Crystal; Space group; Theory; Shifted branch-point energy relative to the conduction band minimum [eV]
AlGeTe3; R-3; derived from HSE06 and from an estimate of the branch point (r2SCAN+rVV10); -0.995